First-principles data

orthorhombic LaLiO6Sn2 (Pmm2) | GGA-PBE | calculated band gap: 1.57 eV
rhombohedral AsBePPb (R3m) | GGA-PBEsol | calculated band gap: 0.00 eV